Calculated properties

Within r2SCAN, Pd15PtSn4 (space group P4/mmm, #123) is found to have a bandgap calculated with spin–orbit coupling (SOC) of 0.00 eV.